DFT results

formula & symmetry & case & functional & hydrogen adsorption energy E_ads at the HSE06-D4 level [eV] \\
\hline
ScZr6N8 & Fm-3m & (100) surface & the study of adsorption in HSE06+D4 (starting from r2SCAN's structures) & -0.89 \\
monoclinic Sm2C2Te(101) surface & C2/c, #15 & - & the study of adsorption in HSE06+D4 (starting from r2SCAN's structures) & -0.11 \\
orthorhombic Hf4NiN2(130) surface & Cmcm, #63 & - & the study of adsorption in HSE06+D4 (starting from r2SCAN's structures) & -1.35 \\